{"compound": "rhombohedral Ho₃DyLi₄S₈", "space_group": "R-3m, rhombohedral", "method": "r2SCAN", "electron eff. mass (ab plane) [mₑ]": 0.46, "effective mass of electrons along the crystallographic c axis [mₑ]": 0.57}
{"compound": "triclinic C₁₇H₁₆N₂S₃", "space_group": "P-1, triclinic", "method": "r2SCAN+rVV10", "electron effective mass me* (23° off the b-axis) [mₑ]": 2.4, "me* (10° from [10−1]) [mₑ]": 4.0, "me* (13° from [1−11]) [mₑ]": 5.2}
{"compound": "tetragonal Mn₂BaP₂", "space_group": "I4/mmm, tetragonal", "method": "r2SCAN", "electron eff. mass (ab plane) [mₑ]": 0.26, "effective mass of electrons along the crystallographic c axis [mₑ]": 0.84}
{"compound": "CePtBr6", "space_group": "C2/m", "method": "r2SCAN+rVV10", "effective mass of electrons along the crystallographic c axis [mₑ]": 8.0}
{"compound": "tetragonal Li₂Cs₂TeSe", "space_group": "P4mm, tetragonal", "method": "r2SCAN+rVV10", "electron eff. mass (ab plane) [mₑ]": 0.48}
{"compound": "tetragonal PdRbFr₂F₆", "space_group": "I4/mmm, tetragonal", "method": "r2SCAN", "electron eff. mass (ab plane) [mₑ]": 43}
{"compound": "triclinic C₁₃H₁₅ClN₄O₃", "space_group": "P1, triclinic", "method": "r2SCAN+rVV10", "electron m* at 7° relative to the a axis [mₑ]": 7.7, "effective electron mass at 13° to the b* axis [mₑ]": 19}
{"compound": "triclinic C₁₅H₁₅MnN₄O₅", "space_group": "P-1, triclinic", "method": "r2SCAN+rVV10", "me* (26° from [110]) [mₑ]": 7.8, "me* (12° from [1−10]) [mₑ]": 8.5, "conduction-band effective mass at 10° from the normal to the (001) plane [mₑ]": 28}
{"compound": "tetragonal Ag₄I₂BrCl", "space_group": "I-42m, tetragonal", "method": "r2SCAN+rVV10", "electron eff. mass (ab plane) [mₑ]": 0.21, "effective mass of electrons along the crystallographic c axis [mₑ]": 0.22}
{"compound": "orthorhombic VCu₂O₅", "space_group": "Pnnm, orthorhombic", "method": "r2SCAN", "conduction-band effective mass along a [mₑ]": 1.9, "electron effective mass along b [mₑ]": 8.3, "effective mass of electrons along the crystallographic c axis [mₑ]": 8.5}
{"compound": "Tl3NdTm2Se6", "space_group": "C2/m", "method": "r2SCAN+rVV10", "electron m* at 2° relative to the a axis [mₑ]": 0.49, "electron effective mass along b [mₑ]": 0.67, "conduction-band effective mass at 2° from the normal to the (001) plane [mₑ]": 2.3}
{"compound": "triclinic C₈H₈OS₂", "space_group": "P-1, triclinic", "method": "r2SCAN+rVV10", "electron m* at 14° relative to the a axis [mₑ]": 7.4, "me* (13° from [01−1]) [mₑ]": 13, "me* (7° from [1−1−1]) [mₑ]": 22}
{"compound": "rhombohedral Hf₇Ca₂O₁₆", "space_group": "R-3, rhombohedral", "method": "r2SCAN", "electron eff. mass (ab plane) [mₑ]": 5.5, "effective mass of electrons along the crystallographic c axis [mₑ]": 3.6}
{"compound": "triclinic Co₃Cu₃Te₂O₁₆", "space_group": "P1, triclinic", "method": "r2SCAN+U", "effective mass of electrons at an angle of 22° to the normal of the (100) plane [mₑ]": 9.5, "me* (14° from [1−1−1]) [mₑ]": 11, "me* (18° from [01−1]) [mₑ]": 30}
{"compound": "scheelite LuPO₄", "method": "r2SCAN", "electron eff. mass (ab plane) [mₑ]": 1.4, "effective mass of electrons along the crystallographic c axis [mₑ]": 4.3}
{"compound": "Mg2NiWO6", "space_group": "P21/c", "method": "r2SCAN+U", "me* (28° from [101]) [mₑ]": 2.7, "electron effective mass along b [mₑ]": 5.4, "me* (9° from [10−1]) [mₑ]": 7.6}
{"compound": "sarcopside Fe₃P₂O₈", "method": "r2SCAN+U", "electron effective mass at 2° from the c axis [mₑ]": 22, "electron effective mass along b [mₑ]": 46}
{"compound": "monoclinic Ho₂PrK₃Te₆", "space_group": "C2/m, monoclinic", "method": "r2SCAN+rVV10", "electron effective mass along b [mₑ]": 0.42, "conduction-band effective mass along a [mₑ]": 0.42, "conduction-band effective mass normal to the (001) plane [mₑ]": 0.73}
{"compound": "alpha-NiMoO4", "space_group": "C2/m", "method": "r2SCAN+U", "electron effective mass at 5° from the c axis [mₑ]": 3.2, "electron effective mass along b [mₑ]": 11, "effective mass of electrons at an angle of 5° to the normal of the (100) plane [mₑ]": 11}
{"compound": "monoclinic Pm₂PrK₃O₆", "space_group": "C2/m, monoclinic", "method": "r2SCAN", "me* (10° from [101]) [mₑ]": 0.70, "electron effective mass perpendicular to that direction [mₑ]": 0.71}
{"compound": "SrCrPa2O8", "space_group": "Cmmm", "method": "r2SCAN", "conduction-band effective mass along a [mₑ]": 2.5}
{"compound": "rhombohedral CH₆F₆N₃P", "space_group": "R-3m, rhombohedral", "method": "r2SCAN+rVV10", "electron eff. mass (ab plane) [mₑ]": 0.68, "effective mass of electrons along the crystallographic c axis [mₑ]": 1.0}
{"compound": "Cs2TlCd2F7", "space_group": "I4/mmm", "method": "r2SCAN", "electron eff. mass (ab plane) [mₑ]": 0.62, "effective mass of electrons along the crystallographic c axis [mₑ]": 0.59}
{"compound": "monoclinic C₈H₁₀O₅", "space_group": "P2₁, monoclinic", "method": "r2SCAN+rVV10", "electron effective mass perpendicular to the bc plane [mₑ]": 7.9, "electron effective mass along b [mₑ]": 8.8, "effective mass of electrons along the crystallographic c axis [mₑ]": 18}
{"compound": "monoclinic TiCeO₃Cl", "space_group": "C2/m, monoclinic", "method": "r2SCAN+U", "electron effective mass along b [mₑ]": 4.7, "conduction-band effective mass along a [mₑ]": 12}
{"compound": "RbEuO2", "space_group": "R-3m", "method": "r2SCAN", "electron eff. mass (ab plane) [mₑ]": 6.8, "effective mass of electrons along the crystallographic c axis [mₑ]": 22}
{"compound": "orthorhombic Tc₂VO₉", "space_group": "Cmc2₁, orthorhombic", "method": "r2SCAN+rVV10", "conduction-band effective mass along a [mₑ]": 0.95, "effective mass of electrons along the crystallographic c axis [mₑ]": 4.3, "electron effective mass along b [mₑ]": 15}
{"compound": "Rb2MgPu2S6", "space_group": "C2/m", "method": "r2SCAN+rVV10", "electron effective mass along b [mₑ]": 7.7, "conduction-band effective mass along a [mₑ]": 11}
{"compound": "tetragonal TiHfON₂", "space_group": "I4mm, tetragonal", "method": "r2SCAN", "electron eff. mass (ab plane) [mₑ]": 0.28}
{"compound": "CaNpCl6", "space_group": "R-3", "method": "r2SCAN+rVV10", "electron eff. mass (ab plane) [mₑ]": 22, "effective mass of electrons along the crystallographic c axis [mₑ]": 13}
{"compound": "orthorhombic CuBiS₂", "space_group": "Pnma, orthorhombic", "method": "r2SCAN+rVV10", "conduction-band effective mass along a [mₑ]": 0.33, "electron effective mass along b [mₑ]": 0.95, "effective mass of electrons along the crystallographic c axis [mₑ]": 0.95}
{"compound": "orthorhombic TlK₂I₃", "space_group": "Immm, orthorhombic", "method": "r2SCAN+rVV10", "electron effective mass along b [mₑ]": 0.20, "conduction-band effective mass along a [mₑ]": 1.4, "effective mass of electrons along the crystallographic c axis [mₑ]": 2.1}